Simulation summary

crystal & space group & method & result \\
\hline
O2 Sn1 Zn1 & #99 & rev-vdW-DF2 & unit cell volume (Z = 1) 68.98 Å³; volume per atom 17.24 Å³ \\
Cl2 Nb1 Se2 & #2 & r2SCAN+rVV10 & unit cell volume 237.7 Å³; number of formula units Z 2 \\